DFT results

NaLiF2 in No. 166 was studied in r²SCAN, where its mean Bader basin volume (Na) equals 7.3 Å³, its mean Bader basin volume (Li) equals 3.0 Å³ and its mean Bader basin volume (F) equals 14.8 Å³.
Sr3TaAs4 in No. 62 was studied in r2SCAN+rVV10, where its mean Bader basin volume (Sr) equals 20.4 Å³, its mean Bader basin volume (Ta) equals 18.4 Å³ and its mean Bader basin volume (As) equals 36.0 Å³.
Within r²SCAN, NbCoIrGa in I-4m2 is found to have a mean Bader basin volume (Nb) of 12.3 Å³, a mean Bader basin volume (Co) of 12.2 Å³, a mean Bader basin volume (Ir) of 19.4 Å³ and a mean Bader basin volume (Ga) of 12.1 Å³.
Zr2Se2S in No. 71 was studied in r²SCAN, where its mean Bader basin volume (Zr) equals 13.8 Å³, its mean Bader basin volume (Se) equals 28.9 Å³ and its mean Bader basin volume (S) equals 25.4 Å³.
Within r²SCAN, YPdAsO in P4/nmm is found to have a mean Bader basin volume (Y) of 13.8 Å³, a mean Bader basin volume (Pd) of 18.1 Å³, a mean Bader basin volume (As) of 21.9 Å³ and a mean Bader basin volume (O) of 13.3 Å³.
Sr2NiAg in Amm2 was studied in r²SCAN, where its mean Bader basin volume (Sr) equals 22.9 Å³, its mean Bader basin volume (Ni) equals 32.6 Å³ and its mean Bader basin volume (Ag) equals 35.8 Å³.
Within r²SCAN, Mg2NbRh3 in No. 123 is found to have a mean Bader basin volume (Mg) of 5.3 Å³, a mean Bader basin volume (Nb) of 12.8 Å³ and a mean Bader basin volume (Rh) of 22.9 Å³.
Within r²SCAN, MnInTiS3 in No. 63 is found to have a mean Bader basin volume (Mn) of 11.9 Å³, a mean Bader basin volume (In) of 23.4 Å³, a mean Bader basin volume (Ti) of 9.6 Å³ and a mean Bader basin volume (S) of 23.9 Å³.
Within r²SCAN, Mg5ZnIn in No. 123 is found to have a mean Bader basin volume (Mg) of 11.7 Å³, a mean Bader basin volume (Zn) of 45.6 Å³ and a mean Bader basin volume (In) of 50.9 Å³.
Ba2Ni4CuSi4 in No. 12 was studied in r²SCAN, where its mean Bader basin volume (Ba) equals 27.3 Å³, its mean Bader basin volume (Ni) equals 15.4 Å³, its mean Bader basin volume (Cu) equals 11.2 Å³ and its mean Bader basin volume (Si) equals 19.0 Å³.
Ba2(TeO2)(TeO3) in No. 6 was studied in r²SCAN, where its mean Bader basin volume (Ba) equals 25.4 Å³, its mean Bader basin volume (Te) equals 25.8 Å³ and its mean Bader basin volume (O) equals 16.8 Å³.
Ga2Si2O7 in C2/m was studied in r²SCAN, where its mean Bader basin volume (Ga) equals 7.6 Å³, its mean Bader basin volume (Si) equals 2.7 Å³ and its mean Bader basin volume (O) equals 13.4 Å³.
Within r²SCAN, Ga23O27N5 in No. 1 is found to have a mean Bader basin volume (Ga) of 7.7 Å³, a mean Bader basin volume (O) of 12.1 Å³ and a mean Bader basin volume (N) of 12.4 Å³.
Within r2SCAN+U, magnetoplumbite-type BaM is found to have a mean Bader basin volume (Ba) of 21.8 Å³, a mean Bader basin volume (Fe) of 8.0 Å³ and a mean Bader basin volume (O) of 12.3 Å³.
VNiPd in No. 47 was studied in r²SCAN, where its mean Bader basin volume (V) equals 9.9 Å³, its mean Bader basin volume (Ni) equals 12.3 Å³ and its mean Bader basin volume (Pd) equals 16.2 Å³.
Within r2SCAN+rVV10, Ba5Sb3 in P63/mcm is found to have a mean Bader basin volume (Ba) of 33.0 Å³ and a mean Bader basin volume (Sb) of 55.0 Å³.
CaLu2O4 in No. 63 was studied in r²SCAN, where its mean Bader basin volume (Ca) equals 11.8 Å³, its mean Bader basin volume (Lu) equals 11.8 Å³ and its mean Bader basin volume (O) equals 14.5 Å³.
Within r²SCAN, Ca2SeF2 in I4/mmm is found to have a mean Bader basin volume (Ca) of 12.5 Å³, a mean Bader basin volume (Se) of 36.4 Å³ and a mean Bader basin volume (F) of 13.0 Å³.
C11H9CuN2O6P in No. 2 was studied in r2SCAN+rVV10, where its mean Bader basin volume (N) equals 12.4 Å³, its mean Bader basin volume (H) equals 4.9 Å³, its mean Bader basin volume (Cu) equals 10.9 Å³, its mean Bader basin volume (C) equals 9.5 Å³, its mean Bader basin volume (P) equals 2.8 Å³ and its mean Bader basin volume (O) equals 16.6 Å³.
Within r2SCAN+rVV10, C14H16N2S2 in P21/c is found to have a mean Bader basin volume (C) of 10.0 Å³, a mean Bader basin volume (H) of 6.2 Å³, a mean Bader basin volume (N) of 15.4 Å³ and a mean Bader basin volume (S) of 24.6 Å³.
Ni9PtGe2 in No. 123 was studied in r²SCAN, where its mean Bader basin volume (Ni) equals 10.5 Å³, its mean Bader basin volume (Pt) equals 16.4 Å³ and its mean Bader basin volume (Ge) equals 12.6 Å³.
Within r²SCAN, KIF6 in R-3 is found to have a mean Bader basin volume (K) of 19.8 Å³, a mean Bader basin volume (I) of 11.8 Å³ and a mean Bader basin volume (F) of 15.5 Å³.
Sc4NiPt2Ag in R-3m was studied in r²SCAN, where its mean Bader basin volume (Sc) equals 10.7 Å³, its mean Bader basin volume (Ni) equals 19.6 Å³, its mean Bader basin volume (Pt) equals 28.4 Å³ and its mean Bader basin volume (Ag) equals 22.3 Å³.
Sc2InPuO8 in No. 65 was studied in r2SCAN+U, where its mean Bader basin volume (Sc) equals 8.6 Å³, its mean Bader basin volume (In) equals 11.9 Å³, its mean Bader basin volume (Pu) equals 12.9 Å³ and its mean Bader basin volume (O) equals 13.9 Å³.